Calculated properties

1. Cs3O4F [I4/mmm]: HSE06 unit cell volume 395.5 Å³, number of formula units Z 2
2. AlNZr2 [C2/m]: r²SCAN+D3(BJ) unit cell volume (Z = 2) 129.6 Å³, volume per atom 16.20 Å³
3. zircon-type HoO4V: rVV10 unit cell volume 325.0 Å³, number of formula units Z 4
4. AlCeNi [P-62m]: r2SCAN unit cell volume (Z = 3) 164.4 Å³
5. Br6CeI2 [C2/c]: r²SCAN+rVV10 unit cell volume (Z = 4) 1385 Å³
6. N6Nb4TiZr [C2]: PBEsol unit cell volume 252.3 Å³, number of formula units Z 2
7. SnCdSeTe [R3m]: rVV10 unit cell volume (hexagonal axes) 345.7 Å³, number of atoms in the cell 12, volume per atom 28.81 Å³
8. AsO4P [Pnma]: r²SCAN+rVV10 unit cell volume (Z = 4) 297.4 Å³
9. Pd7Rh2 [P-31m]: r2SCAN unit cell volume 131.7 Å³, number of atoms in the cell 9, volume per atom 14.63 Å³
10. HfS2 [Pa-3]: PBE+D3(BJ) unit cell volume 243.4 Å³, number of formula units Z 4
11. Ca2MgSTe2 [Immm]: PBEsol unit cell volume 321.8 Å³, number of formula units Z 2, volume per atom 26.82 Å³
12. cubic Laves phase Al2La: PET-OMat-S (machine-learned potential) unit cell volume (24 atoms) 542.0 Å³
13. Co3Cu5Ni6 [Cm]: PBEsol unit cell volume (28 atoms) 300.0 Å³
14. Cl3Ti [C2/c]: r²SCAN+U+rVV10 unit cell volume 355.0 Å³, number of atoms in the cell 16, volume per atom 22.19 Å³
15. Cr3BO6 [Pnma]: r2SCAN unit cell volume (Z = 4) 366.0 Å³
16. Ba4O7Y2 [P21/c]: r2SCAN unit cell volume 1484 Å³, number of atoms in the cell 78
17. La5Te6 [C2/m]: r²SCAN+rVV10 unit cell volume 796.8 Å³, number of atoms in the cell 22
18. LiNi3 [Pm-3m]: LDA (remark: doubtful) unit cell volume (4 atoms) 39.20 Å³
19. CSi5Y8 [I-4]: r²SCAN+D3(BJ) unit cell volume 641.7 Å³, number of atoms in the cell 28
20. CuNaSe2 [Cccm]: r2SCAN unit cell volume (Z = 4) 328.2 Å³, volume per atom 20.51 Å³
21. AlCsS2 [I-42d]: r²SCAN+rVV10 unit cell volume 446.4 Å³, number of formula units Z 4
22. CdF2 [P3m1]: rVV10 unit cell volume 126.2 Å³, number of formula units Z 3
23. Hf3N5Sr2 [P21/m]: r2SCAN unit cell volume (Z = 2) 275.4 Å³, volume per atom 13.77 Å³
24. W [Im-3m]: LDA unit cell volume (2 atoms) 31.01 Å³, volume per atom 15.50 Å³